DFT results

Formula, Space group, Functional, Resistivity times mean free path along worst axis [×10⁻¹⁶ Ω m²]
AlP2Sc6Se3, No. 12, r²SCAN, 33.1
Ni3N, P6322, r²SCAN, 20.0
GaPS2Y4, No. 10, r²SCAN, 44.1
ZrNiIn5, P4/mmm, r²SCAN, 20.8
Ta4VGe3, I4/mcm, r²SCAN, 37.8
Ba2MgZn4Ge3, P-4m2, r²SCAN, 67.3
Sc3TiGa12, P4/mmm, r²SCAN, 13.6
B2Co2Nb, No. 139, r²SCAN, 10.8
Co2Zn5Zr4, No. 10, r²SCAN, 26.0
InPd2Sc2, No. 127, r²SCAN, 28.1
Ag2AuTe2, No. 12, r²SCAN+rVV10, 170
Ag2La8Pt, No. 12, r²SCAN, 35.0